Cmc21 Si2N2O(100) on R-3m AgScO2(0001) by r2SCAN+rVV10 with HSE06 band edges -> barrier height for holes going from the film to the substrate -2.31 eV, barrier height for electrons going from the substrate to the film 0.817 eV
cubic Tl2PtCl6(110) on cubic SiGe(110) by r2SCAN+rVV10 with HSE06 band edges -> barrier height for holes going from the film to the substrate -1.88 eV, barrier height for electrons going from the substrate to the film -0.325 eV
tetragonal MgGeAs2(100) on monoclinic Ba2ZnO3(001) by r2SCAN+rVV10 with HSE06 band edges -> barrier height for holes going from the film to the substrate 2.69 eV, barrier height for electrons going from the substrate to the film -0.268 eV
cubic Bi12GeO20(110) on cubic HfO2(110) by r2SCAN+rVV10 with HSE06 band edges -> barrier height for holes going from the film to the substrate 0.70 eV
tetragonal ZnGeP2(110) on orthorhombic YScO3(100) by r2SCAN+rVV10 with HSE06 band edges -> barrier height for holes going from the film to the substrate 2.82 eV, barrier height for electrons going from the substrate to the film -1.61 eV
rhombohedral GeTe(11-20) on cubic PtAs2(110) by r2SCAN+rVV10 with HSE06 band edges -> barrier height for holes going from the film to the substrate 0.579 eV, barrier height for electrons going from the substrate to the film 0.569 eV
hexagonal CaIn2P2(0001) on monoclinic TiS3(001) by r2SCAN+rVV10 with HSE06 band edges -> barrier height for holes going from the film to the substrate 0.07 eV, barrier height for electrons going from the substrate to the film 0.13 eV
R3m MoS2(0001) on P-4m2 Si3Ge(112) [diamond structure (110)] by r2SCAN+rVV10 with HSE06 band edges -> barrier height for holes going from the film to the substrate -0.26 eV, barrier height for electrons going from the substrate to the film 0.33 eV
monoclinic ScAl3N4(010) [wurtzite (11-20)] on cubic KMgH3(110) by r2SCAN+rVV10 with HSE06 band edges -> barrier height for holes going from the film to the substrate -0.57 eV, barrier height for electrons going from the substrate to the film 0.86 eV
orthorhombic LaGaO3(100) on cubic SrTiO3(110) by r2SCAN+rVV10 with dielectric-dependent hybrid r2SCAN band edges (remark: this method missed its lab check) -> barrier height for holes going from the film to the substrate -0.48 eV, barrier height for electrons going from the substrate to the film 2.25 eV
tetragonal AlGaAs2(100) [zincblende (110)] on hexagonal Si3N4(10-10) by r2SCAN+rVV10 with HSE06 band edges -> barrier height for holes going from the film to the substrate 0.86 eV, barrier height for electrons going from the substrate to the film -3.18 eV
cubic HfO2(111) on rhombohedral Bi2Te2S(0001) by r2SCAN+rVV10 with HSE06 band edges -> barrier height for holes going from the film to the substrate -2.17 eV, barrier height for electrons going from the substrate to the film 3.03 eV
tetragonal Pb2ZrTiO6(100) [perovskite (110)] on cubic InP(110), lattice match 2 by r2SCAN+rVV10 with HSE06 band edges -> barrier height for holes going from the film to the substrate -1.72 eV
tetragonal Ba2ZrO4(110) on orthorhombic AlGaN2(100) [wurtzite (11-20)] by r2SCAN+rVV10 with HSE06 band edges -> barrier height for holes going from the film to the substrate -0.776 eV, barrier height for electrons going from the substrate to the film -0.555 eV
tetragonal HfO2(101) on rhombohedral Sb2TeSe2(0001) by r2SCAN+rVV10 with HSE06 band edges -> barrier height for holes going from the film to the substrate -3.17 eV, barrier height for electrons going from the substrate to the film 2.63 eV
Fm-3m LiH(100) on Pm-3m PbTiO3(100) by r2SCAN+rVV10 with HSE06 band edges -> barrier height for holes going from the film to the substrate 0.945 eV, barrier height for electrons going from the substrate to the film 2.20 eV
cubic NaBr(110) on hexagonal WSe2(0001), lattice match 2 by r2SCAN+rVV10 with HSE06 band edges -> barrier height for holes going from the film to the substrate -1.70 eV, barrier height for electrons going from the substrate to the film 2.23 eV
F-43m BN(100) on P63/mmc LaSeF(10-10) by r2SCAN+rVV10 with HSE06 band edges -> barrier height for holes going from the film to the substrate -2.34 eV, barrier height for electrons going from the substrate to the film 1.01 eV
rhombohedral Te4O9(0001) on hexagonal BeO(0001)A by r2SCAN+rVV10 with HSE06 band edges -> barrier height for holes going from the film to the substrate 0.62 eV, barrier height for electrons going from the substrate to the film -5.35 eV
F-43m GaN(110) on I-43d Bi4Ge3O12(110) by r2SCAN+rVV10 with HSE06 band edges -> barrier height for holes going from the film to the substrate 1.43 eV
P42/nmc ZrO2(001) on C2/m Al2O3(100) by r2SCAN+rVV10 with HSE06 band edges -> barrier height for holes going from the film to the substrate -1.66 eV, barrier height for electrons going from the substrate to the film -2.61 eV
P42/mnm ZnF2(110) on R-3m RbDyO2(0001) by r2SCAN+rVV10 with HSE06 band edges (remark: 4f levels left out) -> barrier height for holes going from the film to the substrate -5.02 eV, barrier height for electrons going from the substrate to the film -3.90 eV
P63mc CdS(11-20) on I4/mmm Ba2HfS4(001) by r2SCAN+rVV10 with HSE06 band edges -> barrier height for holes going from the film to the substrate 0.304 eV, barrier height for electrons going from the substrate to the film 0.873 eV
cubic Si(111) on orthorhombic BaAu2P4(011) by r2SCAN+rVV10 with HSE06 band edges -> barrier height for holes going from the film to the substrate -0.0807 eV, barrier height for electrons going from the substrate to the film 0.268 eV